Computed values

non-crystalline aluminum silicon oxynitride (Al0.56Si0.44O0.79N0.62) | r2SCAN (remark: a learned potential made the glass) | static relative permittivity 8.263
amorphous Si51Al49 oxynitride with 51% N | r2SCAN (remark: a learned potential made the glass) | static relative permittivity 8.073
non-crystalline Si0.78Zn0.22Ox | r2SCAN (remark: a learned potential made the glass) | static relative permittivity 5.007
non-crystalline Se0.65Ge0.21S0.08P0.06 | r2SCAN (remark: a learned potential made the glass) | static relative permittivity 7.609
non-crystalline Sn0.71Al0.15In0.14Ox | r2SCAN (remark: a learned potential made the glass) | static relative permittivity 14.140
amorphous Ge36Se42S22 | r2SCAN (remark: a learned potential made the glass) | static relative permittivity 8.539
non-crystalline Ge0.44Se0.3Si0.26 | r2SCAN (remark: a learned potential made the glass) | static relative permittivity 16.751
non-crystalline In0.78Sn0.12W0.1Ox | r2SCAN (remark: a learned potential made the glass) | static relative permittivity 17.977
amorphous Ge14As12Se74 | r2SCAN (remark: a learned potential made the glass) | static relative permittivity 7.861
amorphous Ta40Zr40Ge20 oxide | r2SCAN (remark: a learned potential made the glass) | static relative permittivity 16.792
non-crystalline hafnium yttrium zirconium silicon oxynitride (Hf0.51Y0.23Zr0.15Si0.11O1.466N0.279) | r2SCAN (remark: a learned potential made the glass) | static relative permittivity 19.612
amorphous Ge17Si14Sb5Te64 | r2SCAN (remark: a learned potential made the glass) | static relative permittivity 18.997
amorphous As6Se68S26 | r2SCAN (remark: a learned potential made the glass) | static relative permittivity 7.055
non-crystalline silicon zirconium oxide (Zr/(Si+Zr) = 0.07) | r2SCAN (remark: a learned potential made the glass) | static relative permittivity 4.256
non-crystalline In0.91Mg0.09Ox | r2SCAN (remark: a learned potential made the glass) | static relative permittivity 16.397
non-crystalline indium zinc gallium oxide (Zn/(In+Zn+Ga) = 0.34, Ga/(In+Zn+Ga) = 0.32) | r2SCAN (remark: a learned potential made the glass) | static relative permittivity 13.846